Task: estimate the DFT-r2SCAN result for the (103) surface of LaNi2Si2 (space group I4/mmm) (ending in Ni over Si).
Answer: outward shift δz of outer Ni atoms with respect to mid-slab -0.41 Å

Q: What does DFT-r2SCAN give for intermetallic WMnRh2 (space group #139)?
A: The magnitude of ms(Mn) with SOC is 3.55 μ_B.

Q: What does r2SCAN+D3(BJ) give for BiSbSeTe2 (space group #10) (+0.75% [010] uniaxial strain)?
A: The mean atomic volume is 32.1 A^3/atom.

Q: What does DFT-r2SCAN give for the (10-11) surface of Sc16O15 (space group R-3m) (ending in half a plane of O over half a plane of Sc and 3 O)?
A: The work function is 2.29 eV.

Q: What does DFT-r2SCAN give for intermetallic Ba2AgGa4Sn3 (space group #115)?
A: The density of states at the Fermi energy is 0.43 per eV per atom.

Task: estimate the mBEEF result for cubic BP (sheared by +4.5% between the [110] and [001] axes).
Answer: strain energy 14.90 meV per atom and shear stress σs 9.210 GPa

Task: estimate the DFT-PBEsol result for the rubidium potassium thallium iodide Rb2KTlI4 (space group #10).
Answer: lowest zone-center optical phonon frequency (negative if imaginary) 20.96 cm⁻¹

Task: estimate the r2SCAN+rVV10 and HSE06 result for Mn3Si2Te6 (space group P-31c).
Answer: static dielectric constant ε0 15.2

Q: What does DFT-r2SCAN give for intermetallic Ba2AgZn2 (space group #38) (remark: metallic, and in good metals electrons carry most of the heat)?
A: The ratio of bulk modulus to shear modulus is 2.01, the longitudinal wave speed cL is 2.71 km/s, the shear wave velocity is 1.48 km/s, the average sound velocity is 1.66 km/s, the Debye characteristic temperature is 157 K and the κ_min is 0.32 W/(m·K).

Task: estimate the DFT-HSE06 result for a (1-10)-oriented surface of copper phosphide CuP15 (space group #2) (top layer P, then P, P, 2 P, P and P, from the bulk band edges).
Answer: valence band maximum below the vacuum level 5.83 eV

Q: What does DFT-r2SCAN give for ordered InP0.8Sb0.2 (space group #8) (+2% [100] uniaxial strain)?
A: The a is 14.42 Å, the lattice constant b is 4.258 Å, the c-axis length is 10.47 Å, the volumetric mass density is 4.911 g/cm³, the average nearest-neighbour interatomic distance is 2.593 Å and the shortest bond length from P to its first coordination sphere is 2.565 Å.

Q: What does DFT-r2SCAN give for Ba2ZnWO6 (space group Fm-3m)?
A: The r2SCAN Boltzmann-transport lattice thermal conductivity κl along the best-conducting direction at 300 K is 4.54 W/(m·K).

Q: What does PBEsol+DMFT give for intermetallic MnFeNi4Ga2 (space group #123) (+2% [001] uniaxial strain)?
A: The maximum dynamically screened moment of a d shell in the paramagnetic state is 3.495 μ_B and the largest instantaneous d-shell magnetic moment is 3.655 μ_B.

Task: estimate the r2SCAN+U+rVV10 result for the rubidium titanium bromide RbTi2Br6 (space group #12).
Answer: μ_Ti 1.26 μ_B

Q: What does DFT-r2SCAN give for a (311)-oriented surface of copper zinc oxide Cu2ZnO4 (space group #227) (top layer O (out of 3 O), then Cu)?
A: The work function is 6.75 eV.

Task: estimate the r2SCAN+rVV10 result for I41/amd TiO2(101) on F-43m CdSe(110).
Answer: work of separation W_sep 0.33 J m-2, minimum distance across the interface d_min 2.40 Å and interface dipole -0.01 eV

Task: estimate the DFT-r2SCAN result for intermetallic YHfRu2 (space group #225).
Answer: Hf–Ru nearest-neighbor distance 2.86 Å and Y–Ru nearest-neighbor distance 2.86 Å

Task: estimate the DFT-HSE06 result for the francium titanium selenide FrTiSe2 (space group #15).
Answer: calculated Eg (direct) 2.04 eV and bandgap calculated with spin–orbit coupling (SOC) 1.90 eV

Task: estimate the DFT-r2SCAN result for CaGeN2 (space group #122).
Answer: pressure dependence ∂νi/∂P of the highest-frequency vibration 5.9 cm-1/GPa, mode gamma of the highest-energy phonon 0.84, lowest Grüneisen parameter among modes from 50 cm-1 upward -0.27 and K0 111 GPa

Task: estimate the DFT-r2SCAN result for RaLaMgRuO6 (space group #82).
Answer: E above hull 48 meV per atom, atomization energy per atom 5.63 eV/atom, volumetric mass density 7.50 g/cm³ and heat of formation with spin-orbit effects included -2.582 eV/atom

Task: estimate the r2SCAN+rVV10 result for V3Sn(111) on a Fe3Al2Si3(001) substrate (remark: this method failed a lab check: work of separation).
Answer: work of separation W_sep 4.64 J m-2

Task: estimate the r2SCAN and r2SCAN+rVV10 result for the cesium tungsten selenide Cs2WSe4 (space group #62).
Answer: maximum polar LO phonon wavenumber 328 cm⁻¹

Task: estimate the DFT-r2SCAN result for L12 ScAl3 (space group Pm-3m).
Answer: maximum phonon frequency 352 cm⁻¹, mean vibrational frequency 249 cm⁻¹, Debye temperature from the mean lattice vibrational frequency 478 K, largest gap in the phonon spectrum 0 cm⁻¹, ZPVE 46.3 meV per atom and specific heat capacity at constant volume cV (T = 298 K) 0.700 kJ/(kg K)

Task: estimate the DFT-r2SCAN result for CaMgAl (space group Imma).
Answer: magnitude of the Mg quadrupole coupling constant 0.999 MHz, highest NQR transition frequency for Mg 0.266 MHz, Vzz(Al) 1.11 ×10²¹ V/m², EFG asymmetry parameter η at the Al site 0.06, magnitude of the Al quadrupole coupling constant 3.94 MHz and highest NQR transition frequency for Al 1.18 MHz